Simulation summary

DFT (r2SCAN) gives ZrMn3B2 (P6/mmm) a Zr local moment of -0.38 μB, a Mn local moment of 2.09 μB and a B local moment of -0.17 μB.
MACE-MPA-0 (machine-learned potential) gives tetragonal Y6InAgZn4 (#139) a softest optical mode frequency at q = 0 (negative if unstable) of 47.68 cm-1.
DFT (r2SCAN) predicts that orthorhombic Ta5Mn6Al (#71) has a calculated density of 12.6 g/cm^3.
r²SCAN+rVV10 predicts that Rb2TiIBr5 (I4mm) has a valence-band hole effective mass within the ab plane of 1.7 mₑ and a hole eff. mass (c direction) of 0.64 mₑ.
r²SCAN+rVV10 with HSE06 band edges predicts that the rhombohedral GeTe (11-20)/orthorhombic MgTe2O5 (001) interface has a conduction band step from MgTe2O5 to GeTe of -1.99 eV.
r²SCAN-L gives cubic Mo2NiGa (#216) (on the lattice of Fe2NiGa) a net spin moment of 0.11 μB per atom.
r²SCAN+U gives monoclinic K2Ni3F8 (#12) an electron effective mass along the b axis of 11 mₑ and a c-axis electron effective mass of 14 mₑ.
hybrid DFT (HSE06) gives trigonal C2H5N5 (#144) a calculated energy gap of 6.71 eV.
r²SCAN+rVV10 predicts that orthorhombic C10H7ClO (#33) has an atomic volume of 10.0 Å3/atom.
r²SCAN+U gives orthorhombic YTi2O5 (#31) a largest site-resolved magnetic moment of 0.59 μB and a magnetisation μ0M of 0.00 T.
TASK predicts that orthorhombic Sr4AlGa3O10 (#42) (remark: doubtful) has a harmonic average of the effective mass of holes over crystal directions of 1.449 mₑ.
DFT (r2SCAN) gives Th4Ru3 (I-43d) a calculated density of 11.93 g/cm^3, an energy relative to competing phases of 20 meV/atom, an atomisation energy per atom of 6.57 eV/atom and a DOS at EF of 0.23 per eV per atom.
DFT (r2SCAN) predicts that Au (Fm-3m) has a dip position in the reflection spectrum of 420 nm and a reflectance R(λ_dip) of 40 %.
hybrid DFT (HSE06) predicts that silicon incorporated on the tellurium site in non-crystalline TeO (atomic ratio Te:O = 33.3:66.7) (remark: this method failed its lab check; a learned potential made the glass; the carrier often lies away from the defect) has a standard deviation over sites of the +1/0 transition level above the valence band edge of 0.24 eV, a standard deviation over sites of the 0/-1 transition level above the valence band edge of 0.10 eV, a standard deviation over sites of the -1/-2 transition level above the valence band edge of 0.39 eV and a standard deviation over sites of the 0/-2 transition level above the valence band edge of 0.21 eV.
r²SCAN+rVV10 with HSE06 band edges gives interstitial Li in S2I2O11 (P21/c) (in equilibrium with the phases into which the crystal would decompose) (remark: further charges may be stable) a defect formation energy with EF halfway between the VBM and CBM of 0.98 eV.
DFT (r2SCAN) gives cubic Pt7Sn (#225) a lattice parameter a of 7.966 Å.
HSE06+D3(BJ) predicts that tetragonal Hg2BrI (#101) has an atomic volume of 31.7 Å3/atom.
DFT (LDA) gives rhombohedral BAl6P6As (#160) a harmonic average of the effective mass of holes over crystal directions of 0.373 mₑ.
r²SCAN with spin–orbit coupling gives holes in spinel Sn3N4 (#227) (remark: The undoped crystal's own electrons and holes change the coefficient by 10 μV/K or more up to 10¹⁹ per cm³ at 900 K, and the second set's often at heavier doping and lower temperature too. Those values, of which some even have their sign reversed, hang on the gap, and on giving electrons and holes the same relaxation time. r2SCAN usually makes a gap too narrow. HSE06 gives these bands a gap of 1.64 eV) a S at carrier concentration 1e+18 cm⁻³ and T = 300 K of 840 uV/K, a S at carrier concentration 1e+19 cm⁻³ and T = 300 K of 642 uV/K, a S at carrier concentration 1e+20 cm⁻³ and T = 300 K of 444 uV/K and a S at carrier concentration 1e+21 cm⁻³ and T = 300 K of 246 uV/K.
r²SCAN+rVV10 predicts that rhombohedral MnPSe3 (#148) has a mean on-site force constant Φii of Mn of 62 N/m, a mean on-site force constant Φii of P of 295 N/m and a mean on-site force constant Φii of Se of 122 N/m.
hybrid DFT (HSE06) gives trigonal Be3SnS2Te2 (#156) (at 6 GPa) an average DOS within approximately ±0.2 eV of the Fermi level of 0.177 states/eV per atom.
DFT (r2SCAN) gives CaY2S4 (Pnma) a net spin moment of 0.00 μB per atom.
r²SCAN+U gives orthorhombic perovskite ScCrO3 a net spin moment of 0.00 μB per atom.
DFT (r2SCAN) predicts that monoclinic Ag2Zn7Al2 (#12) has a closest Zn–Zn contact distance of 2.55 Å, a minimum Ag–Zn interatomic distance of 2.57 Å and a minimum Zn–Al interatomic distance of 2.62 Å.
DD-RSH-CAM predicts that O vacancy in parawollastonite (CaSiO3) (P21/c) (site 4e at 0.24 0.63 0.01) has a charge-state transition level (0/+2) referenced to the VBM of 5.19 eV, a charge-state transition level (0/+2) under the CBM of 3.93 eV, a charge-state transition level (-1/0) referenced to the VBM of 8.51 eV and a charge-state transition level (-1/0) under the CBM of 0.61 eV.
DFT (r2SCAN) gives cubic KTaO3 (-1% uniaxial strain along [111]) (remark: doubtful) a softest optical mode frequency at q = 0 (negative if unstable) of 36.54 cm-1.
DFT (r2SCAN) gives holes trapped by the film itself in amorphous La2Hf2O7 (mean over sites) (remark: the same calculation in HSE06 failed its lab check; a learned potential made the glass) a charge-state transition level (+1/+2) referenced to the VBM of 0.63 eV, a charge-state transition level (0/+1) referenced to the VBM of 0.14 eV and a charge-state transition level (0/+2) referenced to the VBM of 0.39 eV.
hybrid DFT (HSE06) predicts that Lu on Hf's site next to Lu on Hf's site in monoclinic HfO2 (P21/c) (remark: the host may rearrange around Lu_Hf–Lu_Hf(+1); a lower state of Lu_Hf–Lu_Hf(+1) may be missing) has a complex binding energy (Lu(Hf)⁰ + Lu(Hf)⁺¹ → (Lu(Hf)–Lu(Hf))⁺¹, > 0 is attractive) of 1.36 eV.
DFT (r2SCAN) gives CeOs4Sb12 (Im-3) an EFG tensor eigenvalue Vzz for Ce of 0.00 ×10²¹ V/m², an EFG tensor eigenvalue Vzz for Sb of -21.9 ×10²¹ V/m², a ηQ(Sb) of 0.43, an abs(CQ) for Sb of 288 MHz and a max. NQR freq. (Sb) of 83.5 MHz.
DFT (r2SCAN) predicts that monoclinic NiRh2Se4 (#12) has a K/G of 2.01, a compressional wave velocity of 4.20 km s⁻¹, a transverse speed of sound of 2.30 km s⁻¹, a mean sound speed of 2.56 km s⁻¹, a characteristic Debye temperature Θ of 289 K and a minimum lattice thermal conductivity κ_min of 0.70 W m-1 K-1.
DFT-PBEsol gives triclinic Ga2AlTe4 (#1) an average DOS within approximately ±0.4 eV of the Fermi level of 0.239 states/eV per atom and an energy difference ΔE with respect to the I-42m ordered configuration of 9.522 meV/atom.
DFT (r2SCAN) gives monoclinic YCoZn11 (#12) a ρλ along the worst axis of 38.2 ×10⁻¹⁶ Ω m².